Task: estimate the r2SCAN + SOC result for hole carriers in Zn2AlO2N in Cmc21, no. 36.
Answer: Seebeck coefficient S at T = 300 K and doping concentration 1e+18 cm⁻³ 593 μV/K, Seebeck coefficient S at T = 300 K and doping concentration 1e+19 cm⁻³ 395 μV/K, Seebeck coefficient S at T = 300 K and doping concentration 1e+20 cm⁻³ 208 μV/K and Seebeck coefficient S at T = 300 K and doping concentration 1e+21 cm⁻³ 107 μV/K

Q: What does DFT (PBEsol) give for a neutral Au-on-Zr antisite (AuZr) in Zr3Pt2AuAl3 in P31m, no. 157 (54-atom cell)?
A: The D(E) averaged from about 0.4 eV below to about 0.4 eV above EF is 0.533 states/eV per atom.

Q: What does hybrid DFT (HSE06) give for TlDyS2 in R-3m (remark: 4f levels left out)?
A: The theoretical band-gap energy is 2.05 eV.

Task: estimate the DD-RSH-CAM result for a missing O atom (VO) in alpha-silver gallate in R-3m, no. 166 (remark: further charges may be stable).
Answer: zero-phonon line for hole capture in charge state +1 1.43 eV, relaxation energy for hole capture in charge state +1 0.39 eV, mean phonon energy ħω for hole capture at q = +1 48 meV, HR factor S, lower limit (h⁺ capture, charge state +1) 8.3, classical NMP hole-capture barrier (initial charge state +1) 0.68 eV and Eem (radiative h⁺ capture, initial charge +1) 1.04 eV

Q: What does DFT (r2SCAN) give for La2Pd4Cu3 in Cmce, no. 64?
A: The formation enthalpy is -0.54 eV/atom.

Q: What does r2SCAN+rVV10 give for CsHgAl2I8 in P-3, no. 147?
A: The formation enthalpy is -0.83 eV/atom.

Q: What does r2SCAN+rVV10 with HSE06 band edges give for 1L-Bi2Se3 supported on Mo(110) (remark: the sheet didn't stay whole; this method failed a lab check: a barrier's change between two contacts, against spectra)?
A: The φBp is 1.378 eV.

Q: What does r2SCAN+rVV10 give for alpha-arsenic?
A: The unscreened plasma energy of the conduction electrons is 2.63 eV, the minimum unscreened plasma energy over polarizations is 2.45 eV, the solar absorptivity of the opaque material is 47 %, the daylight transmission at 10 nm thickness is 18 %, the spectral extent of optical hyperbolicity is 0.00 eV and the mean imaginary part of the interband dielectric function from 800 to 2500 nm is 29.

Q: What does r2SCAN+U shifted to the HSE06 gap give for LiBaTiF6 in C2/c, no. 15?
A: The n∞ is 1.47, the high-frequency dielectric constant is 2.16, the optical constant n at 589 nm is 1.48, the long-wavelength birefringence is 0.012, the Δn(589 nm) is 0.012 and the Abbe number Vd is 76.

Task: estimate the hybrid DFT (HSE06) result for SbO(AsO4) in P212121, no. 19.
Answer: theoretical band-gap energy 3.97 eV

Task: estimate the DFT (r2SCAN) result for 6R-CaGe2 in R-3m.
Answer: solar absorptivity of the opaque material 56 %, daylight transmission at 10 nm thickness 21 %, spectral extent of optical hyperbolicity 0.00 eV and mean imaginary part of the interband dielectric function from 800 to 2500 nm 3.9

Q: What does DFT (r2SCAN) give for MoO3 (molybdic oxide) in P-1, no. 2?
A: The bulk elastic modulus is 35 GPa.

Q: What does HSE06 + SOC give for electron carriers in Rb2UO2Cl4·2H2O in P-1, no. 2 (remark: The electrons are so heavy that they may hop rather than move in bands, which the calculation assumes)?
A: The Seebeck coefficient S at T = 600 K and doping concentration 1e+18 cm⁻³ is -762 μV/K, the Seebeck coefficient S at T = 600 K and doping concentration 1e+19 cm⁻³ is -563 μV/K, the Seebeck coefficient S at T = 600 K and doping concentration 1e+20 cm⁻³ is -364 μV/K and the Seebeck coefficient S at T = 600 K and doping concentration 1e+21 cm⁻³ is -154 μV/K.

Task: estimate the DFT (r2SCAN) result for Ca3Ni3In in Cmcm, no. 63.
Answer: unscreened plasma frequency 3.17 eV, Fermi-surface rms average of vF 3.97 ×10⁵ m/s, resistivity–mean free path product (ρλ) 20.7 ×10⁻¹⁶ Ω m², ωp,min 2.47 eV, maximum plasma frequency 3.96 eV and figure of merit ρλ along the optimal transport axis 14.7 ×10⁻¹⁶ Ω m²

Q: What does PET-OMAD-S+D3(BJ) (machine-learned potential) give for TiSn3S8 in P2/m, no. 10 (remark: doubtful: it relaxed to a cell whose proportions differ from the given one's by over 8%)?
A: The V/N is 20.1 Å3/atom.

Q: What does DFT (r2SCAN) give for Cr4Pd in Fmmm, no. 69?
A: The lowest zone-center optical phonon frequency (negative if imaginary) is -85.47 cm-1.

Q: What does r2SCANh give for BaSc2(SeO3)4 in P-1, no. 2?
A: The static relative permittivity is 12.4.

Q: What does DFT (PBEsol) give for CaCu2GeS4 in I222?
A: The theoretical band-gap energy is 1.18 eV.

Task: estimate the r2SCAN + SOC result for electrons in Ca2ZnBi2 in Cmc21 (remark: The undoped crystal's own electrons and holes change the coefficient by 10 μV/K or more up to 10²⁰ per cm³ at 300 K, up to 10²⁰ at 600 K and up to 10²⁰ at 900 K, and the second set's often at heavier doping and lower temperature too. Those values hang on the overlap, and on giving electrons and holes the same relaxation time. r2SCAN can close a real gap. HSE06 gives these bands no gap).
Answer: Seebeck coefficient S at T = 300 K and doping concentration 1e+18 cm⁻³ -16 μV/K, Seebeck coefficient S at T = 300 K and doping concentration 1e+19 cm⁻³ -21 μV/K, Seebeck coefficient S at T = 300 K and doping concentration 1e+20 cm⁻³ -45 μV/K and Seebeck coefficient S at T = 300 K and doping concentration 1e+21 cm⁻³ -20 μV/K

Task: estimate the r2SCAN+rVV10 with HSE06 band edges result for H at an interstitial site (H(i)) in TeO2 (tellurium(IV) oxide) in C2/c, no. 15 (in the growth that favours it most).
Answer: E_form at the VBM (q = +1) -1.05 eV, E_form at the VBM (q = 0) 1.58 eV and E_form at the VBM (q = -1) 4.55 eV

Q: What does r2SCAN+U+rVV10 give for KTlCoI4 in P21/m, no. 11?
A: The number of 3p electrons per potassium atom in filled states is 6.0, the VBM-referenced center of mass of the occupied K 3p partial DOS is -12.79 eV, the number of 6s electrons per thallium atom in filled states is 2.0, the VBM-referenced center of mass of the occupied Tl 6s partial DOS is -3.83 eV, the number of 6p electrons per thallium atom in filled states is 0.9 and the number of 3d electrons per cobalt atom in filled states is 7.4.

Task: estimate the r2SCAN+U+rVV10 result for wolframite-type manganese tungsten oxide.
Answer: slope of wavenumber versus pressure for the highest mode at the Brillouin zone centre 2.09 cm⁻¹ per GPa, Grüneisen constant of the highest-wavenumber vibration at the Brillouin zone centre 0.34, pressure derivative of the highest Raman-active phonon frequency 2.09 cm⁻¹ per GPa, lowest Grüneisen coefficient of Brillouin-zone-centre vibrations with frequencies exceeding 50 cm⁻¹ -0.40, hydrostatic bulk modulus 144 GPa and highest Γ-point phonon frequency without LO–TO splitting 873 cm-1
Experiment gives it a highest zone-centre phonon of 885 cm⁻¹ (wolframite, 298 K, highest Raman-active mode, Ag; infrared modes not listed, Raman spectroscopy).

Q: What does r2SCAN+rVV10 give for a cubic GaN(110)/cubic NaF(100) junction, lattice match 2?
A: The work of separation W_sep is 0.525 J m⁻², the shortest distance across the interface is 1.98 angstrom and the interface dipole Δ is 1.80 eV.

Q: What does DFT (r2SCAN) give for Mn2ZnGe in P4/mmm, no. 123?
A: The Bader partial charge averaged over Mn sites is 0.44 e, the Bader partial charge averaged over Zn sites is -0.11 e and the Bader partial charge averaged over Ge sites is -0.76 e.